First-principles data

With PBEsol, we obtain for Nb₂PtPd (P4/mmm) a ΔHf of -0.51 eV/atom.
With HSE06, we obtain for Al4AsSbBi2 (P2/m) a ΔHf of 0.03 eV/atom.
With r²SCAN, we obtain for ThAl (Cmcm) a ΔHf of -0.36 eV/atom.
Calculations on Ag3Pd3Se8 (R-3m) with r²SCAN yield a ΔHf of -0.18 eV/atom.
Calculations on BaCa2SbAs (P4mm) with r2SCAN+rVV10 yield a ΔHf of -1.23 eV/atom.
With r2SCAN+U, we obtain for Li₂FeSnO₄ (C2/c) a ΔHf of -1.93 eV/atom.
With r²SCAN, we obtain for V₃MoRu₂ (Cmmm) a ΔHf of -0.31 eV/atom.
Calculations on Ga3Br5 (C2/m) with r2SCAN+rVV10 yield a ΔHf of -0.77 eV/atom.
With r²SCAN, we obtain for TaNiAl (Imma) a ΔHf of -0.49 eV/atom.
Calculations on Sn₅TeSe₄ (C2/m) with r2SCAN+rVV10 yield a ΔHf of -0.40 eV/atom.
With HSE06, we obtain for NaLiBa₂B₂S₆ (P2₁/c) a ΔHf of -1.39 eV/atom.
Calculations on Rb₃K₂AuP₂ (R3̄m) with r2SCAN+rVV10 yield a ΔHf of -0.48 eV/atom.
Calculations on PtC₄O₂N₂H₁₀Cl₂ (P1̄) with r2SCAN+rVV10 yield a ΔHf of -0.30 eV/atom.
With r²SCAN, we obtain for K2TlPO4 (I-42m) a ΔHf of -2.07 eV/atom.
With r2SCAN+D4, we obtain for AlAsSiSe (P3m1) a ΔHf of -0.47 eV/atom.
With PET-OMat-S (machine-learned potential), we obtain for Pb₃Ge₂S₂Se₃ (R3m) a ΔHf of -0.40 eV/atom.
With LDA, we obtain for Hf3Ir2PdZnIn2 (Amm2) (remark: doubtful: it includes the strain energy of another functional's geometry) a ΔHf of -0.66 eV/atom.
With r2SCAN+rVV10, we obtain for C₃H₁₁ClNOP (P1̄) a ΔHf of -0.48 eV/atom.
Calculations on Ba2GaSn (Amm2) with HSE06 (remark: doubtful: it includes the strain energy of another functional's geometry) yield a ΔHf of -0.61 eV/atom.
With r²SCAN, we obtain for RhOF (Pmn2₁) a ΔHf of -1.29 eV/atom.
Calculations on Sc₂As (P6̄2m) with r²SCAN yield a ΔHf of -1.08 eV/atom.
Calculations on rhombohedral BiFeO3 (R3c) with PBE0 yield a ΔHf of -1.43 eV/atom.
With PBE, we obtain for alpha-antimony tetroxide a ΔHf of -1.31 eV/atom. Experiment gives it a formation enthalpy of -907.5 kJ/mol for Sb2O4 (cervantite, 298.15 K).
With r²SCAN, we obtain for ScRhSn₄ (I4/mcm) a ΔHf of -0.36 eV/atom.
With r2SCAN+rVV10, we obtain for CaNi (R3̄m) a ΔHf of -0.08 eV/atom.
With r²SCAN, we obtain for TiMo (Cmmm) a ΔHf of -0.06 eV/atom.
Calculations on Pb2Nb2O7 (C2/m) with SCAN (remark: doubtful: it includes the strain energy of another functional's geometry) yield a ΔHf of -2.32 eV/atom.
With r²SCAN, we obtain for AgMgF₄ (Cc) a ΔHf of -2.55 eV/atom.
With r2SCAN+U, we obtain for Ba₃Fe₂TiO₈ (Ama2) a ΔHf of -2.71 eV/atom.
Calculations on Ti₂Ge (I4/mcm) with r²SCAN yield a ΔHf of -0.61 eV/atom.
Calculations on ZnGeO₂ (Pca2₁) with r²SCAN yield a ΔHf of -1.49 eV/atom.
With r²SCAN, we obtain for MgBeS₂ (Pca2₁) a ΔHf of -1.39 eV/atom.